According to PBEsol, Ir1 O3 (R-3c, rhombohedral) has a volume of the unit cell (hexagonal axes) of 253.9 Å³ and a number of atoms in the cell of 24.